- SrRu₄Ge₆ (I-42m, No. 121): r2SCAN meta-GGA Fermi-level density of states 0.30 per eV per atom
- Y3Ir8Zn (R3m): r2SCAN meta-GGA Fermi-level density of states 0.90 per eV per atom
- Ba₆AuP₂N (P2₁/c, No. 14): r2SCAN+rVV10 Fermi-level density of states 0.18 per eV per atom
- La₃Au₂Zn (P4/mmm, No. 123): r2SCAN meta-GGA Fermi-level density of states 0.75 per eV per atom
- Ca2PtAuAl4 (Amm2): r2SCAN meta-GGA Fermi-level density of states 0.38 per eV per atom
- Ti₄NbBi₄ (I4/m, No. 87): r2SCAN meta-GGA Fermi-level density of states 0.66 per eV per atom
- ScPtCu (Cmcm, No. 63): r2SCAN meta-GGA Fermi-level density of states 0.43 per eV per atom
- Mg₈In₂Ga₃ (Cmmm, No. 65): r2SCAN meta-GGA Fermi-level density of states 0.39 per eV per atom
- Ba₂Ir₄GaGe₄ (Cmcm, No. 63): r2SCAN meta-GGA Fermi-level density of states 0.32 per eV per atom
- Ni₅IrZn₆ (Cmmm, No. 65): r2SCAN meta-GGA Fermi-level density of states 0.42 per eV per atom
- Ca3NiPd8 (R-3m): r2SCAN meta-GGA Fermi-level density of states 0.44 per eV per atom
- ZrIrB4 (Pbam): r2SCAN meta-GGA Fermi-level density of states 0.32 per eV per atom
- MgPdAg (Cm, No. 8): r2SCAN meta-GGA Fermi-level density of states 0.23 per eV per atom
- La3Pd4Ga2 (C2/m): r2SCAN meta-GGA Fermi-level density of states 0.75 per eV per atom
- MnAgZn₂ (P4/mmm, No. 123): r2SCAN meta-GGA Fermi-level density of states 0.36 per eV per atom
- NiGe (P6₃/mmc, No. 194): r2SCAN meta-GGA Fermi-level density of states 0.44 per eV per atom
- BaZr₃N₄ (P6₃/mmc, No. 194): r2SCAN meta-GGA Fermi-level density of states 0.24 per eV per atom
- CaCr₃(BO₃)₄ (R32, No. 155): r2SCAN+U Fermi-level density of states 0.26 per eV per atom
- Mn₂RhCu (Pmm2, No. 25): r2SCAN meta-GGA Fermi-level density of states 0.40 per eV per atom
- Sr2Au3Bi (Fmmm): r2SCAN meta-GGA Fermi-level density of states 0.30 per eV per atom
- V2Ni9Ga (P4/mmm): r2SCAN meta-GGA Fermi-level density of states 0.65 per eV per atom
- As₄Te₃ (R-3m, No. 166): r2SCAN+rVV10 Fermi-level density of states 0.050 per eV per atom
- Y₃In₂Al (P4/mmm, No. 123): r2SCAN meta-GGA Fermi-level density of states 0.43 per eV per atom
- Ho₃ReB₇ (Cmcm, No. 63): r2SCAN meta-GGA Fermi-level density of states 0.30 per eV per atom
- La₂Ru₂Si₂C (C2/m, No. 12): r2SCAN meta-GGA Fermi-level density of states 0.38 per eV per atom
- Ca₂SnBi₄ (I4/mmm, No. 139): r2SCAN+rVV10 Fermi-level density of states 0.45 per eV per atom
- La5Si3 (P63/mcm): r2SCAN meta-GGA Fermi-level density of states 0.69 per eV per atom
- CePt2In2 (P21/m): r2SCAN meta-GGA Fermi-level density of states 0.66 per eV per atom
- CaPtSbO₆ (P-31c, No. 163): r2SCAN meta-GGA Fermi-level density of states 0.49 per eV per atom
- Sr3LaSi8 (P-4m2): r2SCAN meta-GGA Fermi-level density of states 0.26 per eV per atom
- SrMgAg2Zn2 (P-3m1): r2SCAN meta-GGA Fermi-level density of states 0.40 per eV per atom
- Y2AgGa3 (Fmmm): r2SCAN meta-GGA Fermi-level density of states 0.48 per eV per atom